Task: estimate the r2SCAN result for W2Ta3Ni in Cm.
Answer: enthalpy of formation 0.2 eV/atom

Q: What does MS2 give for BaB6 in Pm-3m?
A: The enthalpy of formation is -0.5 eV/atom.
In experiments on BaB6 (Pm-3m), the formation enthalpy is -79.6 kcal/mol (298 K).

Task: estimate the r2SCAN result for Li3Sc2PaS6 in C2/m.
Answer: enthalpy of formation -1.9 eV/atom

Task: estimate the PBEsol+D3 result for Al3 As8 Ga3 In2 in #156 (remark: doubtful: it includes the strain energy of another functional's geometry).
Answer: enthalpy of formation -0.3 eV/atom

Q: What does r2SCAN+SOC give for Ba4Mg3Cd in P4/mmm?
A: The enthalpy of formation is -0.1 eV/atom.

Q: What does PET-OMAD-S (machine-learned potential) give for C1 Si3 Sn1 in #8?
A: The enthalpy of formation is 0.3 eV/atom.

Q: What does r2SCAN+U give for Mn1 O4 Sc2 in #227?
A: The enthalpy of formation is -3.4 eV/atom.

Q: What does PBEsol give for C7 Ge1 Si6 Ta2 in #160?
A: The enthalpy of formation is 0.0 eV/atom.

Task: estimate the HSE06 result for L12 TiAl3 in Pm-3m.
Answer: enthalpy of formation -0.4 eV/atom
Experimentally, TiAl3 (I4/mmm) has a formation enthalpy of -35 kcal/mol, or -0.379 eV/atom (298 K).

Q: What does RPA@r2SCAN give for Ga1 O1 P1 Sr1 in #156?
A: The enthalpy of formation is -1.8 eV/atom.

Q: What does r2SCAN give for Ir1 La2 O6 Pd1 in #11?
A: The enthalpy of formation is -2.2 eV/atom.

Task: estimate the r2SCAN result for Ge2 Mo1 Ti2 in #127.
Answer: enthalpy of formation -0.6 eV/atom

Q: What does r2SCAN+rVV10 give for K2Li2TiSe4 in I-42m?
A: The enthalpy of formation is -1.4 eV/atom.

Q: What does PET-OMat-S (machine-learned potential) give for Rh5RuAl6 in Cmmm?
A: The enthalpy of formation is -1.0 eV/atom.

Q: What does HSE06 give for Co1 Ge1 Mn4 in #65 (remark: doubtful)?
A: The enthalpy of formation is -0.1 eV/atom.

Task: estimate the r2SCAN+rVV10 result for Li1 Na1 Sb2 in #14.
Answer: enthalpy of formation -0.4 eV/atom

Q: What does r2SCAN+U give for K3 Ni1 Np2 O9 in #156?
A: The enthalpy of formation is -2.4 eV/atom.

Task: estimate the r2SCAN result for titanium nickel stannide in #194.
Answer: enthalpy of formation -0.4 eV/atom

Task: estimate the MACE-MPA-0 (machine-learned potential) result for Cu2 Na2 Te4 Zr1 in #12.
Answer: enthalpy of formation -0.7 eV/atom

Task: estimate the r2SCAN result for C8 Hf6 Ru1 Sc4 in #10.
Answer: enthalpy of formation -0.8 eV/atom

Q: What does PBEsol give for chalcopyrite AIS?
A: The enthalpy of formation is -0.4 eV/atom.

Task: estimate the r2SCAN result for Ca1 Sn1 Sr1 in #11.
Answer: enthalpy of formation -0.8 eV/atom

Q: What does r2SCAN give for Ca2 Ni1 Sr1 in #12?
A: The enthalpy of formation is 0.0 eV/atom.

Q: What does r2SCAN give for Zn13Ga3 in Amm2?
A: The enthalpy of formation is 0.0 eV/atom.

Task: estimate the r2SCAN result for SrScF5 in Immm.
Answer: enthalpy of formation -4.2 eV/atom

Q: What does LDA give for Cd1 Ge1 K2 Se4 in #121 (remark: doubtful: it includes the strain energy of another functional's geometry)?
A: The enthalpy of formation is -0.8 eV/atom.

Q: What does r2SCAN+rVV10 give for Cs2Hg2I4Br2·H2O in #7?
A: The enthalpy of formation is -1.0 eV/atom.

Q: What does PET-MAD-S 1.6 (machine-learned potential) give for Au1 F5 Sr1 in #2?
A: The enthalpy of formation is -2.5 eV/atom.

Task: estimate the r2SCAN+rVV10 result for Br7 Cs3 Hg2 in #65.
Answer: enthalpy of formation -1.3 eV/atom

Q: What does r2SCAN give for O12 P4 Rb1 Sm1 in #15?
A: The enthalpy of formation is -2.7 eV/atom.

Q: What does r2SCAN give for Cu1 La1 Sc2 in #123?
A: The enthalpy of formation is -0.1 eV/atom.

Task: estimate the PET-MAD-S 1.6 (machine-learned potential) result for As1 Ba1 F1 Hg1 in #129.
Answer: enthalpy of formation -1.9 eV/atom